Calculated properties

[HSE06 hybrid DFT] ordered Zr0.75Ti0.25O2 (Ia-3): formation energy = -3.39 eV per atom
[r2SCAN+U] MoNbO4 (I41md): formation energy = -2.59 eV per atom